Calculated properties

- calcium pyrovanadate (Ca₂V₂O₇) (C2/m): DFT-PBEsol cell volume (Z = 2) 320.1 Å³